Simulation summary

With r2SCAN+U, we obtain for monoclinic F5 Li2 V1 in C2/c a cell volume of 333.4 Å³, a number of atoms in the cell of 32 and a volume per atom of 10.42 Å³. Calculations on monoclinic Pd1 Sr3 Zn1 in P21/m with DFT (r2SCAN) yield a cell volume V (10 atoms) of 349.1 Å³ and a volume per atom of 34.91 Å³. With SevenNet-l3i5 (machine-learned potential), we obtain for tetragonal Rb2KScF6 a volume of the unit cell (Z = 2) of 382.0 Å³ and a volume per atom of 19.10 Å³. Calculations on CdAlAsSe in Pca21 with HSE06+D3 yield a volume of the unit cell (Z = 4) of 391.8 Å³. Calculations on tetragonal Cr1 Mn1 Ta2 in P4/mmm with DFT (r2SCAN) yield a unit cell volume of 57.52 Å³ and a number of formula units Z of 1. With DFT-PBEsol, we obtain for trigonal C3 Mo1 Si1 Ti1 in P3m1 a cell volume V of 143.3 Å³ and a number of formula units Z of 2. With r2SCANh, we obtain for tetragonal Mg5 S4 Se1 in I-4 a unit-cell volume of 465.8 Å³, a number of formula units Z of 2 and a volume per atom of 23.29 Å³. Calculations on Cs2AgLaCl6 in Fm-3m with DFT-PBEsol yield a volume of the unit cell (Z = 4) of 1266 Å³. Calculations on monoclinic Fe2 La7 Li2 Na1 O16 in Cm with DFT (r2SCAN) yield a unit-cell volume of 727.4 Å³ and a number of atoms in the cell of 56. With TM, we obtain for hexagonal C2 In4 S1 Sn1 in P-6m2 a conventional cell volume of 144.2 Å³ and a number of atoms in the cell of 8. With DFT-PBEsol, we obtain for orthorhombic Cu1 Mg1 O4 Si1 in Imma a unit-cell volume of 269.2 Å³, a number of atoms in the cell of 28 and a volume per atom of 9.613 Å³. With DFT (r2SCAN), we obtain for monoclinic Ge1 O6 W2 in P21/c a cell volume (36 atoms) of 378.4 Å³ and a volume per atom of 10.51 Å³. Calculations on monoclinic N8 Na4 Si5 in C2 with DFT (r2SCAN) yield a unit-cell volume (Z = 2) of 370.6 Å³. Calculations on trigonal Al2 C2 Cr1 Nb3 in P3m1 with DFT (r2SCAN) yield a conventional cell volume (Z = 1) of 109.4 Å³. Calculations on tetragonal B1 Mg2 Pd2 Pt4 in I4/mmm with PET-OMAD-S (machine-learned potential) yield a unit cell volume of 259.6 Å³, a number of formula units Z of 2 and a volume per atom of 14.42 Å³. With DFT (r2SCAN), we obtain for spinel MgRh2O4 in Fd-3m a unit-cell volume of 624.4 Å³ and a number of formula units Z of 8. With PET-OMat-S (machine-learned potential), we obtain for tetragonal Ge3 Ta1 Zr4 in I4/mcm a cell volume V of 609.8 Å³ and a number of formula units Z of 4. Calculations on cubic Hg1 P1 Zn1 in F-43m with DFT-PBEsol yield a conventional cell volume of 239.8 Å³ and a number of atoms in the cell of 12. Calculations on monoclinic Ge5 Pb4 Si1 in Cm with DFT (r2SCAN) yield a unit cell volume of 583.1 Å³ and a number of formula units Z of 2. Calculations on tetragonal In1 N4 Sc2 Y1 in P4/mmm with SevenNet-0 (machine-learned potential) yield a unit-cell volume of 102.8 Å³ and a number of atoms in the cell of 8. Calculations on H4GeNBr3 in R3 with SevenNet-0+D3(BJ) (machine-learned potential) yield a volume of the conventional unit cell (hexagonal axes, 27 atoms) of 543.7 Å³. Calculations on hexagonal Fe6 Ge4 Hf1 Si2 in P6/mmm with hybrid DFT (HSE06) (remark: doubtful: this method may have relaxed the cell to another structure than the given one) yield a volume of the conventional unit cell (Z = 1) of 183.1 Å³ and a volume per atom of 14.08 Å³. With DFT-PBE, we obtain for Li5La2Ni2N4 in I4/mmm a volume of the conventional unit cell (26 atoms) of 393.9 Å³ and a volume per atom of 15.15 Å³. Calculations on monoclinic C1 Co1 F1 O3 in P2/c with r2SCAN+U+rVV10 yield a unit-cell volume of 121.3 Å³, a number of formula units Z of 2 and a volume per atom of 10.11 Å³. With revPBE, we obtain for tetragonal Cu4 K1 Se3 in P4/mmm a unit cell volume of 167.1 Å³ and a number of formula units Z of 1. Calculations on CaAlSiN3 in P21 with DFT-PBEsol yield a unit cell volume of 140.2 Å³, a number of formula units Z of 2 and a volume per atom of 11.68 Å³. Calculations on sursassite (Mn2Al3Si3O11(OH)3) with revPBE+D3 (remark: D3 may have made this false) yield a cell volume of 456.0 Å³ and a number of formula units Z of 2. With r2SCAN+rVV10, we obtain for trigonal Mo1 O9 Re2 in P-3m1 a unit cell volume (Z = 1) of 160.5 Å³ and a volume per atom of 13.38 Å³. Calculations on L21 LuAu2In with DFT-PBE yield a volume of the conventional unit cell (16 atoms) of 333.4 Å³. With DFT-PBEsol, we obtain for monoclinic S3 Si2 Te1 in C2 a unit-cell volume of 297.2 Å³ and a number of atoms in the cell of 12. With DFT (r2SCAN), we obtain for tetragonal Mo4 Nb3 in I4/mmm a unit-cell volume of 231.6 Å³ and a number of formula units Z of 2. Calculations on tetragonal Pd1 Ta5 in P4/mmm with r2SCAN+rVV10 yield a unit cell volume (6 atoms) of 104.0 Å³ and a volume per atom of 17.34 Å³.